Simulation summary

[PBEsol+U] Gd3HfO in P-4m2: calculated VBM–CBM gap = 0.00 eV
[DFT (r2SCAN)] ordered CdSe0.6Te0.4 in Imm2, using the Hg5Se3Te2 cell parameters: minimum optical phonon frequency ω_min at the Γ point (imaginary modes negative) = 31.28 cm⁻¹
[r2SCAN+U] Cr3O8Rb in C2/m (remark: without LO-TO splitting): ω_max(Γ) = 1031 cm⁻¹
[r2SCAN+rVV10] Pnnm PtGe2(010) on R-3m Pt2Te3(0001): work of separation = 0.82 J m⁻², minimum distance across the interface d_min = 2.71 Å, work function difference (film minus the substrate) = 0.09 eV
[r2SCAN+rVV10] Fm-3m Cu(111) on Im-3m Nb(110): work of separation = 3.85 J m⁻², minimum distance across the interface d_min = 2.51 Å, work function difference (film minus the substrate) = 0.210 eV
[DFT (r2SCAN)] AlNbPd5 in P4/mmm: elastic constant C11 = 259 GPa, elastic constant C12 = 141 GPa, elastic constant C13 = 138 GPa, elastic constant C33 = 247 GPa, elastic constant C44 = 87.1 GPa, elastic constant C66 = 86.3 GPa
[r2SCAN + SOC] FeIr2Ta in P4/mmm: magnetocrystalline anisotropy constant = 5.05 MJ/m³, magnetocrystalline anisotropy (MCA) = 1.8 meV per magnetic atom
[r2SCAN with HSE06 band edges] Ag2Al2S3Se in C2, missing Al atom, Δμ at the growth limit of lowest defect ΔHf: defect formation energy at mid-gap = 2.70 eV
[hybrid DFT (HSE06)] CsRb2Br3 in Immm: calculated VBM–CBM gap = 5.51 eV
[r2SCAN+rVV10] C13H16N4O7 in P-1: mean atoms-in-molecules (AIM) basin volume for C = 8.0 Å3, mean atoms-in-molecules (AIM) basin volume for H = 4.7 Å3, mean atoms-in-molecules (AIM) basin volume for O = 16.4 Å3, mean atoms-in-molecules (AIM) basin volume for N = 14.4 Å3
[r2SCAN+rVV10] C6H12O2 in P-1: number of 2p electrons per carbon atom in filled states = 2.9, occupied C 2p band centre relative to the VBM = -3.69 eV, number of 1s electrons per hydrogen atom in filled states = 0.7, occupied H 1s band centre relative to the VBM = -3.91 eV, number of 2p electrons per oxygen atom in filled states = 4.5, occupied O 2p band centre relative to the VBM = -2.95 eV
[DFT (r2SCAN)] Ag3Cl12KLi4 in Im-3: Curie temperature = 6.9 K, mean-field estimate of the ordering temperature = 8.0 K, Curie-Weiss temperature θCW = 8.0 K, magnon bandwidth = 7.9 meV
[DFT (LDA)] Al2BInN4 in P-42m, at 2.5 GPa: calculated minimum direct band gap = 2.145 eV
[r2SCAN + SOC] CdH6Na2Os in P-3m1: spin-splitting energy ΔE (VB) = 0.00 meV, valence-band spin-splitting strength αv = 0.00 eV Å, spin-orbit-induced spin splitting in the conduction band = 0.00 meV, spin-splitting coefficient αCB = 0.00 eV Å
[DFT (r2SCAN)] FOPu in P4/nmm: bulk elastic modulus = 122 GPa
[DFT (r2SCAN)] AlNi12Sb3 in P4/mmm: energy width ΔE of the hyperbolic window = 0.00 eV, absorptive part ε2 of the interband dielectric function averaged from 800 to 2500 nm = 48